DFT results

DFT-r2SCAN run on CuRhBa in P-6m2 finished: B0 = 63 GPa
SevenNet-l3i5 (machine-learned potential) run on MgCaSe2 in R-3m finished: B0 = 54 GPa
DFT-r2SCAN run on Al5Fe6Mo in Immm finished: B0 = 122 GPa
DFT-r2SCAN run on Ga4NiCoY2 in Amm2 finished: B0 = 97 GPa
DFT-r2SCAN run on Cs2PbF6 in P-3m1 finished: B0 = 24 GPa
r2SCAN+rVV10 run on In4As3Se in I-42m finished: B0 = 50 GPa
DFT-r2SCAN run on CrAlZnS4 in Imma finished: B0 = 95 GPa
DFT-PBEsol run on Sc2CF in R-3m finished: B0 = 107 GPa
DFT-r2SCAN run on AlMnHf in Imma finished: B0 = 108 GPa
r2SCAN+rVV10 run on SrBa2Sb2 in P2_1/c finished: B0 = 27 GPa
DFT-r2SCAN run on ReTbBa2O6 in Fm-3m finished: B0 = 156 GPa
r2SCAN+U run on MnCs3O4 in Imm2 finished: B0 = 26 GPa
r2SCAN+rVV10 run on Ni2TaTe2 in Pnma finished: B0 = 54 GPa
DFT-r2SCAN run on In5Pd2Y in Immm finished: B0 = 85 GPa
DFT-r2SCAN run on CoPd4Pt5 in P4/mmm finished: B0 = 224 GPa
SevenNet-0 (machine-learned potential) run on Fe5Pt3 in C2/m finished: B0 = 111 GPa